First-principles data

formula & space group & system & experiment & method & remark & result \\
\hline
Fe$_2$CoMn$_3$ & P2/m, monoclinic & -1.5% biaxial strain parallel to (010) & - & CHGNet 0.3.0 (machine-learned potential) & - & E$_{strain}$ 4.180 meV/atom; direction-averaged in-plane stress σ$_{ip}$ (positive for tension) -4.105 GPa \\
Ca$_2$Au$_5$Al$_2$ & P4/mmm, tetragonal & (100) plane strained biaxially by +1%, remaining dimensions unchanged & - & DFT-PBEsol & - & E$_{strain}$ 2.290 meV/atom; direction-averaged in-plane stress σ$_{ip}$ (positive for tension) 1.856 GPa \\
MoPd4Pt4 & I4/mmm & - & - & DFT-r2SCAN & - & lightness (L*) 89; colour parameter a* 0.00; b* value 2; chroma C* 2 \\
monoclinic arsenic telluride (001)/tetragonal barium tungstate (112) stack & - & - & - & r2SCAN+rVV10 & - & work of separation (WoS) 0.299 J m⁻²; minimum atom–atom distance between film and substrate 2.83 Å; interface dipole potential step ΔV -0.194 eV \\
Rb$_2$Mg(SO$_4$)$_2$·6H$_2$O & P2$_1$/c, monoclinic & - & - & DFT-r2SCAN & - & Bader volume averaged over Rb sites 27.2 Å^3; Bader volume averaged over Mg sites 4.6 Å^3; Bader volume averaged over H sites 1.7 Å^3; Bader volume averaged over S sites 3.6 Å^3; Bader volume averaged over O sites 17.9 Å^3 \\
Sr$_4$AsPBr$_2$ & P2/m, monoclinic & - & - & r2SCAN+rVV10 & - & vibrational Helmholtz free energy at 50 K 22 meV/atom; vibrational Helmholtz free energy at 100 K 15 meV/atom; vibrational Helmholtz free energy at 200 K -11 meV/atom; vibrational Helmholtz free energy at 298 K -48 meV/atom; vibrational Helmholtz free energy at 600 K -208 meV/atom; vibrational Helmholtz free energy at 1000 K -479 meV/atom \\
CuIn$_3$Se$_5$ & P1, triclinic & - & - & DFT-r2SCAN & - & lattice thermal conductivity along the a axis at 300 K from the Boltzmann transport equation with r2SCAN 2.91 W/m-K; b-axis κ$_l$ at T = 300 K obtained by solving the BTE with the r²SCAN functional 3.20 W/m-K; lattice thermal conductivity along [001] at 300 K obtained by solving the BTE with r2SCAN force constants 3.43 W/m-K; Λ$_{50}$ at 300 K (phonon BTE, r2SCAN) 84.3 nm; average lattice thermal conductivity κ$_L$ at 300 K without isotope scattering (Boltzmann transport equation, r2SCAN) 3.13 W/m-K; Γ$_{4ph}$/Γ$_{total}$ of heat-carrying phonons at 300 K (r2SCAN, BTE) 12.8 % \\
Ni$_3$Se$_4$O$_{10}$Cl$_2$ & C2/m, monoclinic & - & - & r2SCAN+U & - & 2p orbital population per O atom (occupied states) 4.8; mean energy of the filled oxygen 2p states measured from the valence band edge -3.10 eV \\
Na3Tl3IrO8 & R-3m & - & - & DFT-r2SCAN & - & EFG tensor eigenvalue V$_{zz}$ for Na 0.62 ×10²¹ V/m²; asymmetry parameter of the electric field gradient at Na 0.50; magnitude of the Na quadrupole coupling constant 1.57 MHz; highest nuclear quadrupole resonance frequency of sodium 0.817 MHz; EFG tensor eigenvalue V$_{zz}$ for Tl 25.7 ×10²¹ V/m² \\
CsScSe$_2$ & P6$_3$/mmc, hexagonal & - & - & DFT-HSE06 & - & formation energy from the elements -1.77 eV per atom \\
SrZnOSe & Cmc2$_1$, orthorhombic & - & - & DFT-r2SCAN & - & Kurtz–Perry effective second-harmonic generation coefficient d$_{KP}$ 1.60 pm/V; maximum SHG coefficient d for parallel pump and harmonic polarizations 2.85 pm/V; Miller coefficient 0.034 pm/V \\
Ba6S5Te & C2/m & - & - & DFT-HSE06 & - & lattice parameter a 7.991 Å; lattice parameter b 13.83 Å; cell length c 7.979 Å; crystal density 4.443 g/cm³; average nearest-neighbour interatomic distance 3.175 Å; interaxial angle β in the conventional cell 109.5 deg \\
Mg5Pd6As & Cmmm & - & - & DFT-r2SCAN & - & EFG tensor eigenvalue V$_{zz}$ for As 1.62 ×10²¹ V/m²; asymmetry parameter of the electric field gradient at As 0.38; magnitude of the As quadrupole coupling constant 12.2 MHz; highest nuclear quadrupole resonance frequency of arsenic 6.22 MHz \\
Sr6Pb12(OH)4S15Br2 & C2/m & - & - & vdW-DF3-opt2 & - & energy of exfoliation 22.2 meV/Å^2; depth of the highest occupied state below the vacuum level in an isolated layer 3.78 eV; net magnetic moment per unit area of a freestanding monolayer 0 μB per nm²; calculated band gap increase from bulk to freestanding monolayer 0.04 eV; vacuum potential step across an isolated monolayer 0.00 eV \\
SrMg$_3$Pd$_2$ & P6/mmm, hexagonal & - & - & DFT-r2SCAN & - & magnetic polarization J 0.036 T; spin polarization ratio at the Fermi level 4 % \\
Ca2PdAuAl4 & Amm2 & (100) surface, ending in half a plane of CaAu over Al & - & DFT-r2SCAN & - & workfunction 3.12 eV \\
La$_6$Rh$_4$Pd & I-42m, tetragonal & - & - & DFT-r2SCAN & - & Bader volume averaged over La sites 24.0 Å^3; Bader volume averaged over Rh sites 28.5 Å^3; Bader volume averaged over Pd sites 23.2 Å^3 \\
InSn & P-6m2, hexagonal & - & - & HISS & doubtful & density of electronic states g(E) within roughly 0.4 eV on either side of the Fermi level 0.415 states/eV per atom \\
C14 Laves phase YbMg$_2$ & - & - & - & DFT-r2SCAN & - & plasma energy ħω_p 3.59 eV; Fermi velocity v$_F$ (rms) 4.01 ×10⁵ m/s; ρλ 16.4 ×10⁻¹⁶ Ω m²; lowest Drude plasma frequency 3.58 eV; ω$_p$,max 3.60 eV; resistivity–mean free path product along the best axis 16.3 ×10⁻¹⁶ Ω m² \\
La2PtNi4Sb3 & C222 & Sn substituting for Sb (5-fold site), 1 in 9 & - & r2SCAN+rVV10 & - & density of electronic states g(E) within roughly 0.4 eV on either side of the Fermi level 0.686 states/eV per atom \\
Fe$_6$AlB$_6$ & Cmmm, orthorhombic & - & - & DFT-r2SCAN & - & compression modulus 239 GPa \\
Al2SnGeO7 & Cm & - & - & DFT-HSE06 & - & average of the 6 shortest interatomic distances from the Al site 2.054 Å \\
tetragonal copper indium sulfide (110)/cubic silicon(110) heterojunction & - & - & the interface of Si with CuInS2: valence band offset = 0.08 eV (in size, core-level XPS) & r2SCAN+rVV10 & - & hole barrier from the film into the substrate -0.17 eV \\
C$_{10}$H$_{15}$As$_5$Cu$_2$FeI$_2$ & P-1, triclinic & - & - & r2SCAN+rVV10 & - & electron effective mass along a direction 17° from [011] 5.3 m_0; electron effective mass along a direction 14° from [1−11] 14 m_0; effective electron mass at 19° to the a* axis 17 m_0 \\
Hf3Se & Cmcm & Zr substituting for Hf (15-fold site), 1 in 18 & - & TM & - & density of electronic states g(E) within roughly 0.4 eV on either side of the Fermi level 0.648 states/eV per atom \\
TiGe & Immm, orthorhombic & - & - & DFT-PBEsol & - & wavenumber of the lowest-lying optical phonon at the Brillouin zone centre (negative if imaginary) -33.34 cm⁻¹ \\
Ti$_4$GaGeN$_2$ & P-6m2, hexagonal & - & - & DFT-r2SCAN & - & EFG tensor eigenvalue V$_{zz}$ for Ga -14.8 ×10²¹ V/m²; asymmetry parameter of the electric field gradient at Ga 0.00; magnitude of the Ga quadrupole coupling constant 61.0 MHz; highest nuclear quadrupole resonance frequency of gallium 30.5 MHz; EFG tensor eigenvalue V$_{zz}$ for Ge -19.6 ×10²¹ V/m²; asymmetry parameter of the electric field gradient at Ge 0.00 \\
YAlO$_3$ & R-3c, rhombohedral & - & YAlO3 (perovskite, Pnma): formation enthalpy = -1813.4 kJ/mol (298 K) & DFT-r2SCAN & - & formation energy from the elements -3.60 eV per atom \\
SrPt$_3$ & R-3m, rhombohedral & - & - & DFT-r2SCAN & metallic, and in good metals electrons carry most of the heat & bulk-to-shear modulus ratio 2.41; longitudinal acoustic velocity 4.01 km/s; transverse elastic wave velocity v$_t$ 2.07 km/s; average speed of sound 2.32 km/s; Debye temperature (Θ$_D$) 258 K; theoretical minimum κ$_L$ 0.63 W/m-K \\
Ga$_3$VO$_7$ & R3m, rhombohedral & - & - & HSE06+BSE & - & binding energy of the lowest Q = 0 exciton 1.633 eV; lowest bright exciton energy 3.767 eV; RI at 589 nm (incl. excitons) 2.051 \\
InGa$_4$Sb$_5$ & Imm2, orthorhombic & - & - & DFT-r2SCAN & - & crystal density 5.543 g/cm³; average nearest-neighbour interatomic distance 2.671 Å; lattice parameter a 4.393 Å; lattice parameter b 21.99 Å; cell length c 6.217 Å; average of the 4 shortest interatomic distances from the Sb site 2.693 Å \\
BeCdGe$_2$P$_4$(0 0 1) surface & I-4, tetragonal & terminated by a half-occupied layer of CdGe, with 2 P beneath, from the bulk band edges & - & DFT-r2SCAN & - & E$_{vac}$ − E$_{CBM}$ 3.32 eV \\